r2SCAN+rVV10 predicts that TiTa4Se5S3 (space group P63mc, No. 186) has a volume of the unit cell (26 atoms) of 507.3 Å³.

DFT-HSE06 gives TiWZn4 (space group F-43m, No. 216) a volume of the unit cell (24 atoms) of 340.8 Å³.

DFT-PBEsol predicts that Pb3CdSSe3 (space group Cm, No. 8) has a volume of the unit cell of 417.9 Å³ and a number of formula units Z of 2.

r2SCAN+rVV10 predicts that Mg4GeSe5 (space group I4/m) has a volume of the unit cell of 415.0 Å³ and a number of formula units Z of 2.

DFT-HSE06 gives Cd8SeTe7 (space group Pmm2) a volume of the unit cell of 552.0 Å³ and a number of formula units Z of 1.

MACE-MPA-0 (machine-learned potential) predicts that SrZn2Al5 (space group Immm, No. 71) has a volume of the unit cell (16 atoms) of 307.7 Å³ and a volume per atom of 19.23 Å³.

rVV10 gives LiGaTe2 (space group P3m1, No. 156) a volume of the unit cell of 215.9 Å³ and a number of formula units Z of 2.

DFT (LDA) predicts that AuAg2In3 (space group Amm2, No. 38) has a volume of the unit cell of 232.2 Å³, a number of formula units Z of 2 and a volume per atom of 19.35 Å³.